Computed values

Q: What does r2SCAN+rVV10 give for the tetragonal ZrO2(001)/cubic ZnSe(100) interface?
A: The work of separation is 0.43 J/m², the shortest distance across is 2.04 Å and the interface dipole is -0.79 eV.

Q: What does r2SCAN+rVV10 give for the hexagonal Zr(10-10)/tetragonal HfO2(001) interface (remark: this method failed a lab check: work of separation)?
A: The work of separation is 2.50 J/m².

Q: What does r2SCAN+rVV10 give for Fm-3m HfN(100) on I4/mcm Mo2B(101)?
A: The work of separation is 3.41 J/m², the shortest distance across is 2.17 Å and the contact potential is -1.88 eV.

Task: estimate the r2SCAN+rVV10 result for the cubic Li2S(110)/tetragonal BaTiO3(110) interface.
Answer: work of separation 1.23 J/m², shortest distance across 2.01 Å and interface dipole 1.20 eV

Task: estimate the r2SCAN+rVV10 result for the orthorhombic RuSb2(110)/SiC(110) [F-43m] interface.
Answer: work of separation 2.13 J/m², shortest distance across 2.17 Å and interface dipole -1.06 eV

Task: estimate the r2SCAN+rVV10 result for the cubic TiN(100)/cubic NaBr(100) interface, lattice match 2 (remark: this method failed a lab check: work of separation).
Answer: work of separation 0.353 J/m²

Q: What does r2SCAN+rVV10 give for the fcc Au(111)/tetragonal Ba4Sb2O(001) interface (remark: this method failed a lab check: work of separation)?
A: The work of separation is 1.16 J/m².

Q: What does r2SCAN+rVV10 give for the cubic CdF2(110)/monoclinic LaTaO4(100) interface?
A: The work of separation is 1.89 J/m², the shortest distance across is 2.21 Å and the interface dipole is 0.0480 eV.